Hydrogen in an interstitial position in half-Heusler PdSbSc (at the chemical potential limit most favorable to the defect) was studied in r2SCAN with HSE06 band edges, where its formation energy with Fermi level in mid gap equals 1.73 eV.

half-Heusler BiNiZr was studied in PBEsol+SOC, where its superconducting temperature at other mu star (0.10) equals 3.0 K and its superconducting temperature at other mu star (0.16) equals 1.3 K.

Within r2SCAN+rVV10, Cs2S3 (110) [Cmc21] deposited on InSe (0001) [P63/mmc] is found to have a work of separation of 0.209 J/m², a shortest distance across of 3.32 Å and an interface dipole of -0.810 eV.

Within r2SCAN+rVV10, hole self-trapping in C14H8Cu2N6O (C2/c) (remark: no self-trapped carrier was found) is found to have a trapping energy of 0.00 eV.

Hg2Zn (I4/mmm) was studied in r2SCAN, where its net magnetic moment equals 0.00 μB per atom.

Mo5S2Se4Te4 (P3m1) was studied in PBEsol+DMFT, where its largest lasting moment of a d shell in the paramagnet equals 0.196 μB, its largest instantaneous moment of a d shell equals 1.819 μB and its mass enhancement of the quasiparticles equals 1.137.

Within r2SCAN+U, O6VY3 (Cmc21) is found to have a bulk over shear modulus of 1.97, a longitudinal sound speed of 6.49 km/s, a transverse sound speed of 3.57 km/s, a mean sound speed of 3.98 km/s, a Debye temperature of 502 K and a minimum lattice thermal conductivity of 1.4 W/(m K).

the (100) magnesium dimolybdate surface (P21) was studied in r2SCAN, where its surface energy equals 0.37 J/m².

AsB2N (P-4m2) was studied in GFN1-xTB (tight binding) (remark: without LO-TO splitting), where its highest zone-center phonon frequency equals 852 cm⁻¹.

Within r2SCAN+rVV10, AgBiMg (R3m) is found to have a unscreened plasma energy of free electrons of 3.48 eV, a least unscreened plasma energy over polarisations of 3.25 eV, a lowest plasmon of 10.52 eV, a plasmonic quality −ε1/ε2 at 633 nm of 0.01, a sunlight absorbed by an opaque piece of 45 % and a daylight through a 10 nm film of 21 %.

Within r2SCAN+rVV10 with HSE06 band edges, CoAl(110) on LiF(001) (rock salt structure) is found to have an electron barrier of 5.79 eV.

Within r2SCAN, the (10-1) surface of LaB3O6 (C2/c) (ending in 2 O over B) is found to have a surface energy of 0.50 J/m².

GaSc5Sn3 (P63/mcm) was studied in r2SCAN, where its states at the Fermi level per eV per atom of its element (Sc 3d) equals 1.23, its states at the Fermi level per eV per atom of its element (Ga 4s) equals 0.019, its states at the Fermi level per eV per atom of its element (Ga 4p) equals 0.75, its states at the Fermi level per eV per atom of its element (Sn 5s) equals 0.016 and its states at the Fermi level per eV per atom of its element (Sn 5p) equals 0.30.

Within r2SCAN, lutetium oxysulphide (P-3m1) is found to have a mean electron effective mass of 0.67 electron masses.

A neutral missing aluminum atom in Ag2Al7Y3 (R-3m) (Wyckoff site 18h, x = 0.16, y = 0.84, z = 0.25, aluminum-rich growth) was studied in r2SCAN (remark: ends as Ag on Al's site beside a vacancy of Ag), where its unrelaxed formation energy equals 2.12 eV and its change of net moment equals 0.0 μB.

B6Hf5 (Cmmm) was studied in r2SCAN, where its states at the Fermi level per eV per atom of its element (Hf 5d) equals 0.55 and its states at the Fermi level per eV per atom of its element (B 2p) equals 0.080.

AcInO8P2 (P-3) was studied in HSE06, where its theoretical least direct gap equals 6.57 eV, its theoretical band gap with spin-orbit coupling equals 6.24 eV and its theoretical least direct gap with spin-orbit coupling equals 6.53 eV.

O4PdRb4 (C2/m) was studied in r2SCAN, where its volume equals 20.9 Å³ per atom.

Hf2NbZn3 (P4/mmm) was studied in r2SCAN, where its plasma frequency equals 1.72 eV, its rms Fermi velocity equals 2.65 ×10⁵ m/s, its resistivity times mean free path equals 47.6 ×10⁻¹⁶ Ω m², its lowest plasma frequency equals 1.55 eV, its highest plasma frequency equals 2.03 eV and its resistivity times mean free path along best axis equals 37.3 ×10⁻¹⁶ Ω m².

Al2Si2Sr3 (Immm) was studied in HSE06+SOC, where its undoped conductivity over relaxation time (300 K) equals 120 ×10¹⁸ per Ω m s, its undoped conductivity over relaxation time (600 K) equals 120 ×10¹⁸ per Ω m s and its undoped conductivity over relaxation time (900 K) equals 120 ×10¹⁸ per Ω m s.

Within MACE-MPA-0 (machine-learned potential), TiVC (P4/nmm) is found to have a lowest optical phonon at the zone centre (negative if imaginary) of 191.0 cm⁻¹.

Within r2SCAN, Ba3MgO9Ru2 (P-3m1) (T = 600 K) is found to have a frequency below which heat is carried (50%) of 62 cm-1 and a frequency below which heat is carried (90%) of 204 cm-1.

Within HSE06, lithium cobalt arsenate (P21/m) is found to have a theoretical band gap of 3.99 eV.

Within r2SCANh, chalcopyrite silver thioaluminate is found to have a formation energy of -0.95 eV per atom.

CsDyGeI6 (P312) was studied in r2SCAN+rVV10, where its volume equals 48.3 Å³ per atom.

La6O12Te (R-3) (T = 300 K) was studied in r2SCAN, where its lattice thermal conductivity equals 4.5 W/(m K), its isotopically pure lattice thermal conductivity equals 4.5 W/(m K), its lattice thermal conductivity in 100 nm grains equals 2.9 W/(m K), its lattice thermal diffusivity equals 2.1 mm²/s, its isochoric heat capacity equals 2.12 MJ/(m³ K) and its heat capacity weighted anharmonic linewidth percent of frequency equals 2.0.

An aluminum-on-hafnium substitution in m-hafnium(IV) oxide was studied in r2SCAN with HSE06 band edges, where its zero phonon line (electron capture at charge 0) equals 4.53 eV, its relaxation energy (electron capture at charge 0) equals 1.26 eV, its mean phonon energy (electron capture at charge 0) equals 50 meV, its lower bound on the Huang Rhys factor (electron capture at charge 0) equals 25.3, its classical barrier to nonradiative capture (electron capture at charge 0) equals 2.12 eV and its emission peak if radiative (electron capture at charge 0) equals 3.27 eV.

ML antimonene in contact with Al (110) was studied in r2SCAN+rVV10, where its unrelaxed work of separation equals 0.741 J/m², its spacing equals 2.502 Å and its work function of the contact equals 4.189 eV.

AgAl3 (Pmmn) was studied in vdW-DF-cx, where its density of states within about 0.2 eV of the Fermi level equals 0.296 states/eV per atom.

Within r2SCAN, I6LiNaSn2 (R3) is found to have a lowest optical phonon at the zone centre (negative if imaginary) of 31.79 cm⁻¹, a mean electronic relative permittivity of 5.426 and a long-wavelength refractive index (mean over directions) of 2.329.

Within r2SCAN, AgAuPd6 (P4/mmm) is found to have an interband ε2 (0.5 eV) of 60, an interband ε2 (0.75 eV) of 38, an interband ε2 (1 eV) of 32, an interband ε2 (1.25 eV) of 26, an interband ε2 (1.5 eV) of 23 and an interband ε2 (2 eV) of 16.

Within HSE06, Al15O48W8Zr (P1) is found to have a density of 6.69 g/cm³ and an energy above competing phases of 100 meV/atom.